DFT results

Task: estimate the r²SCAN with HSE06 band edges result for interstitial Si in diamond cubic Si (space group Fd-3m) (in the growth that favours it most) (remark: further charges may be stable).
Answer: formation energy with Fermi level at valence band top (charge +2) 2.71 eV, formation energy with Fermi level at valence band top (charge +1) 3.46 eV, formation energy with Fermi level at valence band top (charge 0) 4.08 eV, formation energy with Fermi level at valence band top (charge -1) 5.19 eV and formation energy with Fermi level at valence band top (charge -2) 6.94 eV

Q: What does r²SCAN with HSE06 band edges give for a hydrogen interstitial in alpha-BaHfP2O8 (remark: further charges may be stable)?
A: The transition level above valence band (+1/-1) is 4.45 eV and the transition level below conduction band (+1/-1) is 2.37 eV.